PBEsol predicts that Zn2Hg2S3Se (Cm, #8) has a cell volume of 366.5 Å³, a number of formula units Z of 2 and a volume per atom of 22.91 Å³.
r2SCAN gives Cr2FeSe4 (C2/m, #12) a conventional cell volume of 274.1 Å³, a number of formula units Z of 2 and a volume per atom of 19.58 Å³.
CHGNet 0.3.0 (machine-learned potential) predicts that AuCu3-type ScIn3 (Pm-3m) has a unit cell volume of 95.65 Å³, a number of atoms in the cell of 4 and a volume per atom of 23.91 Å³.
LDA+U gives Sn2HfO6 (P-31m, #162) a unit cell volume (9 atoms) of 107.0 Å³.
PBEsol gives BaAu2Ga2 (I4/mmm) a volume of the unit cell (10 atoms) of 224.3 Å³.
PBE gives BiCs2AsO4 (C2, #5) a volume of the conventional unit cell (Z = 2) of 394.4 Å³ and a volume per atom of 24.65 Å³.
r2SCAN predicts that K2TeO3 (P-3, #147) has a volume of the unit cell (Z = 2) of 240.8 Å³.
rigid-ion Morse (force field) gives cassiterite (SnO2) a volume of the conventional unit cell of 71.80 Å³, a number of formula units Z of 2 and a volume per atom of 11.97 Å³.